monoclinic Zr3Au4Ge4 (Pm)
functional: r2SCAN meta-GGA
energy above the convex hull: 75 meV atom⁻¹
cohesive energy: 4.68 eV atom⁻¹
electronic DOS g(E_F): 0.18 per eV per atom
unrenormalized Sommerfeld coefficient γ_0: 4.7 mJ/(mol K²)
density ρ: 10.58 g/cm³
SOC-corrected formation energy: -0.496 eV atom⁻¹

cubic Ba4BiTe3 (Pm-3m)
functional: r2SCAN+rVV10
energy above the convex hull: 94 meV atom⁻¹
cohesive energy: 4.14 eV atom⁻¹
electronic DOS g(E_F): 0.39 per eV per atom
unrenormalized Sommerfeld coefficient γ_0: 7.28 mJ/(mol K²)
density ρ: 5.42 g/cm³
SOC-corrected formation energy: -1.793 eV atom⁻¹

Pt2AgB (Cmcm)
functional: r2SCAN meta-GGA
energy above the convex hull: 0.0 meV atom⁻¹
cohesive energy: 5.32 eV atom⁻¹
electronic DOS g(E_F): 0.22 per eV per atom
unrenormalized Sommerfeld coefficient γ_0: 2.04 mJ/(mol K²)
density ρ: 15.25 g/cm³
SOC-corrected formation energy: -0.190 eV atom⁻¹

trigonal Cr2Se3 (P-31c)
functional: r2SCAN meta-GGA
energy above the convex hull: 0.0 meV atom⁻¹
cohesive energy: 3.74 eV atom⁻¹
electronic DOS g(E_F): 0.04 per eV per atom
unrenormalized Sommerfeld coefficient γ_0: 0.45 mJ/(mol K²)
density ρ: 5.53 g/cm³
experimental value: Cr2Se3 (M (monoclinic, I2/m), C2/m): density 5.84 g/cm³ (X-ray density); Cr2Se3 (phase not stated): cohesive energy 3.47 eV per atom (heats of formation)